Computed values

LaRuIrP2 (I-4m2, #119); r2SCAN; interband contribution to ε2 at 3 eV 13; interband contribution to ε2 at 5 eV 8.5
Mg2CdZn2S5 (I-4m2, #119); PBEsol; hole eff. mass (directional harmonic avg.) 0.496 m0; VRH shear modulus G 22.16 GPa; Young's modulus E in the Hill approximation 59.81 GPa; elastic stiffness coefficient c11 105.3 GPa; elastic stiffness coefficient c12 35.34 GPa
Ca2ZnSbP (P21/m); r2SCAN+rVV10; pressure derivative of the band gap -39.8 meV/GPa; calculated volumetric deformation potential of the energy gap 1.54 eV; calculated derivative of the smallest direct gap with respect to ln V 2.26 eV; K 38.7 GPa
La4GaTeSe2 (P2/m, #10); r2SCAN+rVV10; dNN(La–Se) 3.05 Å; dNN(La–Ga) 3.08 Å; dNN(La–Te) 3.19 Å
Na2BaGeTe4 (I-42m, #121); r2SCAN+rVV10; convex hull distance ΔE_hull 10 meV/atom; cohesive energy (E_coh) 3.33 eV per atom; density 4.94 g cm⁻³; spin-orbit-corrected formation energy per atom -1.001 eV per atom
tetragonal Ba3In2O6 (001)/zinc-blende ZnTe (100); r2SCAN+rVV10 with HSE06 band edges; valence band offset of the film with respect to the substrate -1.89 eV; conduction band offset of the film with respect to the substrate -1.81 eV
trigonal Sb2Te (0001)/TiO2 (100) (P4_2/mnm) junction; r2SCAN+rVV10; minimum interfacial distance 2.95 Å; interface dipole potential -1.30 eV
Y14Ge4O29F5 (P1, #1); r2SCAN shifted to the HSE06 gap; calculated energy difference ΔE (absorption onset minus band gap) 0.14 eV; photon energy at which the direct absorption coefficient reaches 10 μm⁻¹ 2.72 eV; α_direct at λ = 589 nm 0.00 per μm; maximum theoretical PV efficiency for a 0.5-micrometer-thick absorber (direct absorption only) 16.2 %
Li2SrGeS4 (I-42m); r2SCAN; average second-order on-site IFC of Li atoms 42 N/m; average second-order on-site IFC of Sr atoms 63 N/m; average second-order on-site IFC of Ge atoms 280 N/m; average second-order on-site IFC of S atoms 125 N/m
HfTiAs2Te2 (Imm2, #44); r2SCAN; bulk resistivity times mean free path along the axis where the product is largest 128 ×10⁻¹⁶ Ω m²
Rb2SrThS4 (P2/m, #10); r2SCAN+rVV10; mh at 13° to the (100) plane normal 1.1 m0; hole eff. mass (b direction) 1.1 m0; valence-band hole effective mass at an angle of 13° to c 2.7 m0
Ni6PtSb (Fm-3m, #225); r2SCAN; density of states at the Fermi level 0.80 per eV per atom
C14H13NO6Zn (P-1, #2); r2SCAN+rVV10; pressure derivative of the band gap -214 meV/GPa; calculated volumetric deformation potential of the energy gap 2.95 eV; calculated derivative of the smallest direct gap with respect to ln V 3.00 eV; K 13.8 GPa
Al2(HPO3)3·4H2O (P2_1, #4); r2SCAN shifted to the HSE06 gap; photon energy at which the direct absorption coefficient reaches 1 μm⁻¹ 8.25 eV; calculated energy difference ΔE (absorption onset minus band gap) 0.44 eV; photon energy at which the direct absorption coefficient reaches 10 μm⁻¹ 8.78 eV; α_direct at λ = 589 nm 0.00 per μm; maximum theoretical PV efficiency for a 0.5-micrometer-thick absorber (direct absorption only) 0.0 %
Y2Mo3O12 (P-42_1m, #113); r2SCAN; wavenumber of the highest-lying longitudinal polar phonon 1006 cm^-1
Zr3TaCN3 (Amm2, #38); PET-MAD-S 1.6 (machine-learned potential); average volume per atom 12 Å³/atom
Zr4Cr2IrRh (P4/mmm, #123), at the lattice parameters of Nb4Cr2IrRh; WC; electronic DOS in a window of about ±0.2 eV centered on the Fermi energy 0.827 states/eV per atom; spin polarization ratio near the Fermi energy -4.24 %; highest spin magnetic moment among all atomic sites 0.361 μB
NbNi2Ir (Cmcm, #63); r2SCAN; density of states at the Fermi level 0.37 per eV per atom
NbFeRuIr (Pmmm); r2SCAN + spin-orbit coupling; Fe orbital moment for magnetization along the b axis 0.054 μB
ZnTe (F-43m), P migration by the vacancy mechanism, zinc-blende, on Te's site, paired with a vacancy of Te, charge +1; r2SCAN; energy barrier for three-dimensional migration 2.53 eV; maximum E_saddle among steps that move the dopant 2.53 eV
Gd6MgSi2S14 (P3); r2SCAN shifted to the HSE06 gap; photon energy at which the direct absorption coefficient reaches 1 μm⁻¹ 3.17 eV; calculated energy difference ΔE (absorption onset minus band gap) 0.24 eV; photon energy at which the direct absorption coefficient reaches 10 μm⁻¹ 3.45 eV; α_direct at λ = 589 nm 0.00 per μm; maximum theoretical PV efficiency for a 0.5-micrometer-thick absorber (direct absorption only) 2.7 %
In2NbCl4F2 (C2/m, #12); r2SCAN+rVV10; magnetic moment per atom 0.0 μB per atom
ScRh7 (Fm-3m); r2SCAN; partial DOS of Sc 3d states at EF per eV and Sc atom 0.15; partial DOS of Rh 4d states at EF per eV and Rh atom 0.89
Y2AlSi2 (Immm); r2SCAN; elastic tensor component C44 65.5 GPa; elastic tensor component C55 87.1 GPa; elastic tensor component C66 63.7 GPa
Pb4TiO6 (Cc, #9); r2SCAN shifted to the HSE06 gap; photon energy at which the direct absorption coefficient reaches 1 μm⁻¹ 3.40 eV; calculated energy difference ΔE (absorption onset minus band gap) 0.09 eV; photon energy at which the direct absorption coefficient reaches 10 μm⁻¹ 3.75 eV; α_direct at λ = 589 nm 0.00 per μm; maximum theoretical PV efficiency for a 0.5-micrometer-thick absorber (direct absorption only) 1.5 %
a-ZnO-Ga2O3 (molar ratio 78.8:21.2); r2SCAN+rVV10 (remark: a learned potential made the glass); density 5.35 g cm⁻³
triphylite (LiFePO4); PBE+U; formation energy from the elements -2.4 eV per atom [experiment: formation enthalpy = -1616 kJ/mol (triphylite, 298 K)]
γ-TeO2; r2SCAN; bulk modulus K 28 GPa [experiment: TeO2 (tetragonal, P41212): bulk modulus = 44.4 GPa]
Ni3Sn4 (R-3m); r2SCAN; DOS(EF) (with SOC) 0.35 per eV per atom
B-Nb2O5, n-type conduction; HSE06 + spin-orbit coupling; S at carrier concentration 1e+18 cm⁻³ and T = 600 K -732 μV K⁻¹; S at carrier concentration 1e+19 cm⁻³ and T = 600 K -534 μV K⁻¹; S at carrier concentration 1e+20 cm⁻³ and T = 600 K -338 μV K⁻¹; S at carrier concentration 1e+21 cm⁻³ and T = 600 K -164 μV K⁻¹
Y4Rh9Ga5 (R-3m, #166); r2SCAN; optical reflectivity R at 450 nm 53 %; optical reflectivity R at 550 nm 65 %; optical reflectivity R at 633 nm 64 %; optical reflectivity R at 650 nm 63 %
double perovskite Nd2CoMnO6, temp. 600 K; r2SCAN+U; 50% quantile of the κL-weighted phonon frequency distribution 56 cm^-1; 90% quantile of the κL-weighted phonon frequency distribution 208 cm^-1